Crystal  Space group  Case  Method  Remark  Maximum zone-center phonon frequency (no LO-TO splitting) [cm⁻¹]
Sc3Pd2Zn3Si  P-62m, hexagonal  -  HSE  without LO-TO splitting  295
HfNi2P2  I4/mmm  -  r²SCAN  without LO-TO splitting  484
BaMn2(PO4)2  R-3, rhombohedral  -  r2SCAN+U  without LO-TO splitting  1170
Ca2SnGeTe4  P2/m, monoclinic  -  DFT-LDA  without LO-TO splitting  204
Cd3HgZn2Te6  Cm  +3% biaxial strain in the (100) plane, other dimensions held  GGA-PBEsol  without LO-TO splitting  161
BaV6O11  Cmcm  -  r2SCAN+U  without LO-TO splitting  719
Zn4Sn3GeN8  P1  at 15 GPa  HSE12s  without LO-TO splitting  818
In4BPAs4  Imm2, orthorhombic  -  GFN1-xTB (tight binding)  without LO-TO splitting  502
Ti3MoC2N2  Cmmm, orthorhombic  -  GFN1-xTB (tight binding)  without LO-TO splitting  564
FeGe2O4  Imma, orthorhombic  -  r2SCAN+U  has imaginary modes; without LO-TO splitting  630
PdNiGe  P4/nmm, tetragonal  -  r²SCAN  without LO-TO splitting  291
PbHgSe2  R3m, rhombohedral  -  DFT-LDA  without LO-TO splitting  179
Sr2MgP2  Ibam, orthorhombic  -  r2SCAN+rVV10  without LO-TO splitting  360
hexagonal GST-147  -  [1-100] axis strained uniaxially by +1.6%  DFT-LDA  without LO-TO splitting  169
PbCdSnS3  P3m1, trigonal  ε_biax = +1.5% in the (0001) plane  HSE  without LO-TO splitting  244
SrSn5Te6  C2/m  -  r²SCAN  without LO-TO splitting  130
BaAuIn3  I4mm, tetragonal  ε_biax = -1% in the (110) plane  HSE  without LO-TO splitting  151
Cs2HfF6 (cesium hexafluorohafnate)  P-3m1, trigonal  -  rev-vdW-DF2  without LO-TO splitting  574
La2CoScO6  Fm-3m, cubic  -  r2SCAN+U  has imaginary modes; without LO-TO splitting  812
SrFeF5  P21/c  -  r2SCAN+U  without LO-TO splitting  575
Y2BiO2  I4/mmm, tetragonal  -  GGA-PBEsol  without LO-TO splitting  535
ordered Ge0.1Si0.9  Imm2, orthorhombic  -  PET-OMAD-S (machine-learned potential)  without LO-TO splitting  500
GaMoO3  C2/c, monoclinic  -  r2SCAN+U  without LO-TO splitting  798
Y4CrOS6  Pmn21, orthorhombic  -  r²SCAN  has imaginary modes; without LO-TO splitting  460